DFT results

r²SCAN gives ThTiN3 in Pbam a unit-cell volume (Z = 4) of 253.2 Å³.
r²SCAN predicts that Sr3Er2O5Br2 in I4/mmm has a unit-cell volume (Z = 2) of 466.1 Å³.
r²SCAN gives BaCaS2 in P-3m1 a unit-cell volume of 2007 Å³ and a number of formula units Z of 18.
GGA-PBEsol predicts that BeF2 in P6222 has a unit-cell volume of 110.6 Å³ and a number of atoms in the cell of 9.
GFN1-xTB (tight binding) predicts that NbRh7 in Fm-3m has a unit-cell volume (32 atoms) of 449.4 Å³.
EAM (force field) gives TaWCo4 in P-6m2 a unit-cell volume of 155.1 Å³ and a number of formula units Z of 2.
optPBE-vdW gives LuSc2Sn3O6 in C2/m a unit-cell volume (24 atoms) of 383.8 Å³ and a volume per atom of 15.99 Å³.
r2SCAN+rVV10 gives BSe in P63/mmc a unit-cell volume of 53.24 Å³, a number of atoms in the cell of 4 and a volume per atom of 13.31 Å³.
r²SCAN predicts that Ba2AuP in Fm-3m has a unit-cell volume (16 atoms) of 489.6 Å³.
GGA-PBEsol gives GaAl2NP2 in P3m1 a unit-cell volume of 101.2 Å³, a number of atoms in the cell of 6 and a volume per atom of 16.86 Å³.
r2SCAN+rVV10 predicts that CaOsPtSi2 in I-4m2 has a unit-cell volume (Z = 2) of 168.5 Å³ and a volume per atom of 16.85 Å³.
r²SCAN gives CoRh2Se4 in C2/m a unit-cell volume of 261.9 Å³, a number of formula units Z of 2 and a volume per atom of 18.71 Å³.
GGA-PBEsol predicts that Sc2GaAlS6 in Cm has a unit-cell volume (20 atoms) of 393.5 Å³.
rev-vdW-DF2 predicts that TiSn2PtSe8 in P2/m (remark: doubtful: it relaxed to a cell whose proportions differ from the given one's by over 8%) has a unit-cell volume of 289.1 Å³ and a number of atoms in the cell of 12.
SevenNet-0+D3(BJ) (machine-learned potential) gives MgHg3S4 in Pm a unit-cell volume of 200.6 Å³ and a number of formula units Z of 1.
r²SCAN gives CuTe in Cmcm a unit-cell volume of 197.6 Å³ and a number of formula units Z of 4.
r²SCAN gives Sr3CaSnO6 in R-3c a unit-cell volume (hexagonal axes, 66 atoms) of 986.0 Å³ and a volume per atom of 14.94 Å³.
r²SCAN predicts that Y4Hf2ZrO12 in P1 has a unit-cell volume of 249.5 Å³ and a number of atoms in the cell of 19.
r²SCAN gives double perovskite Ca2CoTeO6 a unit-cell volume (20 atoms) of 234.8 Å³.
SevenNet-l3i5 (machine-learned potential) gives NbVC in P3m1 a unit-cell volume of 38.28 Å³ and a number of atoms in the cell of 3.
r²SCAN gives Tl3Sr2YO8 in P21/m a unit-cell volume (Z = 2) of 408.2 Å³.
PBE+U predicts that Ba4SrMn5O15 in P4/mmm has a unit-cell volume of 316.0 Å³, a number of atoms in the cell of 25 and a volume per atom of 12.64 Å³.
PET-OMat-S (machine-learned potential) gives Sc2InAl3As6 in Pm a unit-cell volume of 243.9 Å³, a number of formula units Z of 1 and a volume per atom of 20.33 Å³.
GGA-PBE gives Sc3N2H2 in R-3m a unit-cell volume (hexagonal axes) of 217.1 Å³ and a number of atoms in the cell of 21.
r²SCAN predicts that TiNi12Sn3 in P4/mmm has a unit-cell volume (Z = 1) of 196.0 Å³ and a volume per atom of 12.25 Å³.
GFN1-xTB (tight binding) gives Mo2SSe3 in P3m1 (remark: doubtful: it relaxed to a cell whose proportions differ from the given one's by over 8%) a unit-cell volume of 117.7 Å³ and a number of formula units Z of 1.
vdW-DF2 predicts that NaTi2O4 in Imm2 has a unit-cell volume of 178.5 Å³ and a number of atoms in the cell of 14.
HSE12s predicts that MgScCu3Ag in R3m has a unit-cell volume (hexagonal axes) of 291.5 Å³, a number of formula units Z of 3 and a volume per atom of 16.19 Å³.
LDA predicts that NaMoN3 in Pm-3m has a unit-cell volume of 60.22 Å³ and a number of formula units Z of 1.
LDA gives CuAu-ordered CuAlSe2 in P-4m2 a unit-cell volume (4 atoms) of 80.86 Å³ and a volume per atom of 20.21 Å³.
r²SCAN gives Lu2Ni2Zn15 in R-3m a unit-cell volume (hexagonal axes) of 839.0 Å³ and a number of formula units Z of 3.
r²SCAN gives Ta3Al in Cmcm a unit-cell volume (Z = 4) of 277.4 Å³.